The (110) surface of RbAuC2 (P4/mmm) (15.8 Å film) was studied in HSE12+SOC, where its surface electron affinity equals 2.46 eV.

Measurements on LiBr (NaCl structure, Fm-3m) find a Young's modulus of 37.67 GPa (polycrystal, 298 K, Voigt-Reuss-Hill average of single-crystal constants, from single-crystal elastic constants). Measurements on LiBr (rock salt, Fm-3m) find a shear modulus of 15.06 GPa (295 K, Hill average of single-crystal elastic constants, ultrasonic pulse). zinc-blende LiBr was studied in DFT-r2SCAN, where its shear modulus equals 7 GPa and its Young's modulus equals 20 GPa.

The (010) surface of ErSeO3Cl (Pnma) (O termination above ErSeOCl, from the bulk band edges) was studied in DFT-HSE06 (remark: 4f levels left out), where its surface electron affinity equals 2.42 eV.

Within GW (G0W0@r2SCAN), rhombohedral perovskite AlBiO3 is found to have a calculated band gap of 4.41 eV.

Ni4Mg5Y9 (P4/mmm) was studied in DFT-r2SCAN, where its width of hyperbolic range equals 0.00 eV and its mean interband ε2 from 800 to 2500 nm equals 38.

Ag2BeSiSe4 (I-4) was studied in OFR2, where its calculated widest gap near the Fermi level equals 1.514 eV and its calculated gap between filled and empty levels equals 1.514 eV.

Al2TaTi3N2 (P-3m1) (-1% uniaxial strain along [11-20]) was studied in MS1, where its calculated band gap equals 0.00 eV.

Within DFT-PBEsol, Ni5GeAs (P4/mmm) is found to have a lowest optical phonon at the zone centre (negative if imaginary) of 143.0 cm⁻¹.